Simulation summary

According to r2SCAN, Na₂ZnPt₂O₆ (sodium zinc platinum oxide) [C2/m] (for T = 300 K) has a phonon thermal conductivity along the a axis of 12 W/m-K, a κph ∥ b of 10 W/m-K and a lattice thermal conductivity along the c axis of 3.1 W/m-K. According to r2SCAN+rVV10, Bi₂MgSe₄ (bismuth magnesium selenide) [R3̄m] (for T = 300 K) has a κL of 2.0 W/m-K, a κ_lat without phonon-isotope scattering of 2.0 W/m-K, a lattice thermal conductivity at a grain size of 100 nm of 1.4 W/m-K, a phononic thermal diffusivity of 1.3 mm²/s, an isochoric heat capacity per unit volume of 1.50 MJ/(m³ K) and a heat-capacity-weighted anharmonic linewidth (% of frequency) of 3.6. According to r2SCAN, Li2Ti6O13 [C2/m] (at 300 K) has a κL of 5.0 W/m-K, a κ_lat without phonon-isotope scattering of 5.0 W/m-K, a lattice thermal conductivity at a grain size of 100 nm of 3.8 W/m-K, a phononic thermal diffusivity of 2.0 mm²/s, an isochoric heat capacity per unit volume of 2.46 MJ/(m³ K) and a heat-capacity-weighted anharmonic linewidth (% of frequency) of 3.5. At the r2SCAN level, La₃BeScS₇ (lanthanum beryllium scandium sulfide) [P6₃] (for T = 600 K) shows a κL of 1.2 W/m-K, a κ_lat without phonon-isotope scattering of 1.2 W/m-K, a lattice thermal conductivity at a grain size of 100 nm of 1.0 W/m-K, a phononic thermal diffusivity of 0.71 mm²/s, an isochoric heat capacity per unit volume of 1.74 MJ/(m³ K) and a heat-capacity-weighted anharmonic linewidth (% of frequency) of 4.3. According to r2SCAN+U, BaCr₂(P₂O₇)₂ [P1̄] (for T = 600 K) has a κL of 2.5 W/m-K, a κ_lat without phonon-isotope scattering of 2.5 W/m-K, a lattice thermal conductivity at a grain size of 100 nm of 2.1 W/m-K, a phononic thermal diffusivity of 0.92 mm²/s, an isochoric heat capacity per unit volume of 2.69 MJ/(m³ K) and a heat-capacity-weighted anharmonic linewidth (% of frequency) of 2.5. At the r2SCAN level, Al₃O₃N [Pnma] (for T = 300 K) shows a phonon thermal conductivity along the a axis of 43 W/m-K, a κph ∥ b of 39 W/m-K and a lattice thermal conductivity along the c axis of 41 W/m-K. At the r2SCAN level, Sr2AgBiO6 [P21/c] (at 300 K) shows a κL of 4.6 W/m-K, a κ_lat without phonon-isotope scattering of 4.6 W/m-K, a lattice thermal conductivity at a grain size of 100 nm of 3.1 W/m-K, a phononic thermal diffusivity of 2.0 mm²/s, an isochoric heat capacity per unit volume of 2.28 MJ/(m³ K) and a heat-capacity-weighted anharmonic linewidth (% of frequency) of 2.6. At the r2SCAN+rVV10 level, Ga₄GeSb₂Se [I4̄2m] (for T = 300 K) shows a phonon thermal conductivity along the a axis of 10 W/m-K, a κph ∥ b of 10 W/m-K and a lattice thermal conductivity along the c axis of 9.3 W/m-K. At the r2SCAN+U level, α-MnMoO4-type CrVO₄ [C2/m] (for T = 600 K) shows a κL of 4.6 W/m-K, a κ_lat without phonon-isotope scattering of 4.6 W/m-K, a lattice thermal conductivity at a grain size of 100 nm of 3.5 W/m-K, a phononic thermal diffusivity of 1.4 mm²/s, an isochoric heat capacity per unit volume of 3.17 MJ/(m³ K) and a heat-capacity-weighted anharmonic linewidth (% of frequency) of 3.2. According to r2SCAN+U, MnV(PO₄)₂F₂ [P1̄] (for T = 300 K) has a phonon thermal conductivity along the a axis of 7.2 W/m-K, a κph ∥ b of 6.7 W/m-K and a lattice thermal conductivity along the c axis of 6.8 W/m-K. According to r2SCAN+U, Mn(SeO₃)₂ [P2₁/c] (for T = 600 K) has a κL of 5.4 W/m-K, a κ_lat without phonon-isotope scattering of 5.4 W/m-K, a lattice thermal conductivity at a grain size of 100 nm of 3.9 W/m-K, a phononic thermal diffusivity of 2.0 mm²/s, an isochoric heat capacity per unit volume of 2.69 MJ/(m³ K) and a heat-capacity-weighted anharmonic linewidth (% of frequency) of 2.6. According to r2SCAN, MgZnSi₂O₆ [C2/c] (for T = 300 K) has a phonon thermal conductivity along the a axis of 5.3 W/m-K, a κph ∥ b of 5.5 W/m-K and a lattice thermal conductivity along the c axis of 9.4 W/m-K. According to r2SCAN+U, Cu₂GaCrO₄ (copper gallium chromium oxide) [P3̄m1] (for T = 300 K) has a phonon thermal conductivity along the a axis of 33 W/m-K, a κph ∥ b of 33 W/m-K and a lattice thermal conductivity along the c axis of 54 W/m-K. According to r2SCAN+U, BiNiO(AsO₄) [P1̄] (for T = 600 K) has a phonon thermal conductivity along the a axis of 2.6 W/m-K, a κph ∥ b of 2.4 W/m-K and a lattice thermal conductivity along the c axis of 2.5 W/m-K. According to r2SCAN+rVV10, Ba₃AlP₃ (barium aluminum phosphide) [Cmce] (for T = 300 K) has a phonon thermal conductivity along the a axis of 1.4 W/m-K, a κph ∥ b of 1.6 W/m-K and a lattice thermal conductivity along the c axis of 1.6 W/m-K. According to r2SCAN, Cu2Cr3HfSe8 [R-3m] (at 600 K) (remark: metallic, and in good metals electrons carry most of the heat; the lattice part leaves out scattering by electrons, so may be too high) has a κL of 2.4 W/m-K, a κ_lat without phonon-isotope scattering of 2.4 W/m-K, a lattice thermal conductivity at a grain size of 100 nm of 1.5 W/m-K, a phononic thermal diffusivity of 1.2 mm²/s, an isochoric heat capacity per unit volume of 1.96 MJ/(m³ K) and a heat-capacity-weighted anharmonic linewidth (% of frequency) of 2.9. At the r2SCAN level, GaRhO3 [R-3] (at 300 K) shows a phonon thermal conductivity along the a axis of 20 W/m-K, a κph ∥ b of 20 W/m-K and a lattice thermal conductivity along the c axis of 18 W/m-K. According to r2SCAN, LuMoO4Cl [P-1] (at 600 K) has a phonon thermal conductivity along the a axis of 1.4 W/m-K, a κph ∥ b of 1.6 W/m-K and a lattice thermal conductivity along the c axis of 1.5 W/m-K. According to r2SCAN, SrGa₂S₄ (strontium gallium sulfide) [Fddd] (for T = 300 K) has a phonon thermal conductivity along the a axis of 4.0 W/m-K, a κph ∥ b of 3.3 W/m-K and a lattice thermal conductivity along the c axis of 2.1 W/m-K. At the r2SCAN+U level, SrCo₂(PO₄)₂ [P1̄] (for T = 600 K) shows a κL of 1.3 W/m-K, a κ_lat without phonon-isotope scattering of 1.3 W/m-K, a lattice thermal conductivity at a grain size of 100 nm of 1.2 W/m-K, a phononic thermal diffusivity of 0.49 mm²/s, an isochoric heat capacity per unit volume of 2.67 MJ/(m³ K) and a heat-capacity-weighted anharmonic linewidth (% of frequency) of 7.7. According to r2SCAN, GeSi [P3̄m1] (for T = 600 K) has a κL of 30 W/m-K, a κ_lat without phonon-isotope scattering of 32 W/m-K, a lattice thermal conductivity at a grain size of 100 nm of 14 W/m-K, a phononic thermal diffusivity of 16 mm²/s, an isochoric heat capacity per unit volume of 1.86 MJ/(m³ K) and a heat-capacity-weighted anharmonic linewidth (% of frequency) of 0.78. According to r2SCAN+U, LaNiTeO₆ [C2] (for T = 600 K) has a phonon thermal conductivity along the a axis of 3.3 W/m-K, a κph ∥ b of 3.3 W/m-K and a lattice thermal conductivity along the c axis of 3.1 W/m-K. According to r2SCAN, Y2CuGe4O12 [P-1] (at 300 K) has a κL of 4.1 W/m-K, a κ_lat without phonon-isotope scattering of 4.1 W/m-K, a lattice thermal conductivity at a grain size of 100 nm of 3.0 W/m-K, a phononic thermal diffusivity of 1.8 mm²/s, an isochoric heat capacity per unit volume of 2.31 MJ/(m³ K) and a heat-capacity-weighted anharmonic linewidth (% of frequency) of 2.1. At the r2SCAN+rVV10 level, Mg3BiSb [P21/m] (at 300 K) shows a κL of 2.3 W/m-K, a κ_lat without phonon-isotope scattering of 2.4 W/m-K, a lattice thermal conductivity at a grain size of 100 nm of 1.4 W/m-K, a phononic thermal diffusivity of 1.8 mm²/s, an isochoric heat capacity per unit volume of 1.32 MJ/(m³ K) and a heat-capacity-weighted anharmonic linewidth (% of frequency) of 2.5.